DFT results

Crystal; Symmetry; Theory; Cell volume (Z = 1) [Å³]
Ag9Ni; P-6m2, no. 187; MACE-MPA-0 (machine-learned potential); 173.8